Computed values

compound	symmetry	system	functional	remark	result
YMgAl	P-62m	-	r2SCAN	-	room-temperature resistivity 36.0 micro-ohm cm
CaCu4As2	R-3m	holes	r²SCAN with spin–orbit coupling	The undoped crystal's own electrons and holes change the coefficient by 10 μV/K or more up to 10²¹ per cm³ at 300 K, up to 10²¹ at 600 K and up to 10²¹ at 900 K, and the second set's often at heavier doping and lower temperature too. Those values, of which some even have their sign reversed, hang on the overlap, and on giving electrons and holes the same relaxation time. r2SCAN can close a real gap. HSE06 gives these bands no gap	Seebeck coefficient at 900 K and a carrier concentration of 1e+18 cm⁻³ -22 uV/K; Seebeck coefficient at 900 K and a carrier concentration of 1e+19 cm⁻³ -22 uV/K; Seebeck coefficient at 900 K and a carrier concentration of 1e+20 cm⁻³ -22 uV/K; Seebeck coefficient at 900 K and a carrier concentration of 1e+21 cm⁻³ -20 uV/K
NbBSe	R-3m	-	r²SCAN+rVV10	-	mean atomic volume 15.1 Å^3/atom
Li4NiRuO6	C2	-	r2SCAN	-	Néel point 131 K; mean-field ordering temperature 253 K; magnon bandwidth 131 meV; spin-wave velocity vsw (maximum) 16 km s⁻¹; lowest magnon velocity 5.5 km s⁻¹
Cd5HgTe6	P31m	-	PET-OMat-S (machine-learned potential)	-	wavenumber of the lowest-lying optical phonon at the Brillouin zone centre (negative if imaginary) 25.79 cm-1; directionally averaged lattice thermal conductivity κL at 300 K 1.767 W m-1 K-1; κph(300 K) perpendicular to the c axis 1.699 W m-1 K-1; κL,c(300 K) 1.903 W m-1 K-1; lattice thermal conductivity (κxx + κyy + κzz)/3 at 300 K with one isotope per element 1.775 W m-1 K-1
SrMg4Sn2	P4_2/mnm	isolated Si impurity	r2SCAN	it replaces Sn	solution enthalpy at the solid solubility limit 0.35 eV; solute relaxation volume -13.2 Å³ per solute atom
potassium calcium fluorocarbonate	P-6m2	p-type carriers	HSE06 with spin–orbit coupling	-	maximum S²σ/τ at 300 K 13 ×10¹⁰ W/(m K² s); maximum S²σ/τ at 600 K 24 ×10¹⁰ W/(m K² s); maximum S²σ/τ at 900 K 32 ×10¹⁰ W/(m K² s)
NaPd4Tl6	I-42m	-	r²SCAN, intrinsic part, bands filled at 300 K	-	r2SCAN SHC 456 ħ/e S/cm
CrGe2F6	C2/c	-	r²SCAN+U+rVV10	has imaginary modes	frequency of the most unstable phonon mode -158 cm-1; phonon cutoff frequency 586 cm-1; frequency of the uppermost LO branch as q → 0 586 cm-1
Sc12Co6Ag	Im-3	-	r2SCAN	-	E_form -0.15 eV atom⁻¹
Ca6AuZn5	Cmmm	-	r2SCAN	-	wavelength of the reflectance dip 580 nm; reflectance at the dip minimum 44 %
tetragonal PrOBr(001) on a tetragonal SnO(001) substrate	-	-	r²SCAN+rVV10 with HSE06 band edges	4f levels left out	valence-band edge of the film above that of the substrate -3.59 eV; conduction-band edge of the film above that of the substrate 1.55 eV